DFT results

At the hybrid DFT (HSE06) level, the potassium chromium oxide K₄CrO₄ (P-1) shows a sizes of the largest moments within atomic spheres (Cr) of 1.54 μB.
According to hybrid DFT (HSE06), V₄O₃F₉ (P1) has a sizes of the largest moments within atomic spheres (V) of 1.43 μB and a sizes of the largest moments within atomic spheres (O) of 0.17 μB.
At the hybrid DFT (HSE06) level, C₄H₆CuN₈ (P2₁/c) shows a sizes of the largest moments within atomic spheres (Cu) of 0.73 μB.